DFT results

Crystal	Symmetry	Case	Theory	Remark	Result
sodium antimony hexafluoride	Fm3̄m	uniaxial [111] strain of +1.5%	r2SCAN	-	electron effective mass m* 0.89 m₀
MgInGaO4	R3m	-	r2SCAN	-	total magnetic moment per atom 0.00 μB/atom
AgGaSeS	P21/c	-	PBE	-	density ρ 5.41 g/cm³; cohesive energy Ec 3.11 eV atom⁻¹; density of states at the Fermi level 0.01 per eV per atom
Tl₃Ag₅Te₄	Pm	-	PBE	-	V/N 29.2 Å³/atom
half-Heusler TiIrSn	-	-	r2SCAN, for the best-conducting or the mean polarisation	above a zero of ε1 at 0.89 eV that is too damped to count	energy ħω_pl of the lowest plasma resonance (highest-conductivity or mean polarisation) 7.18 eV
BaCo₂Zn₂B	P4/mmm	-	r2SCAN	-	V/N 16.5 Å³/atom
NiAu	P4/mmm	-	PBEsol	-	ΔHf 0.10 eV atom⁻¹
BaGePoO₆	P312	-	HSE06	-	calculated bandgap energy 3.12 eV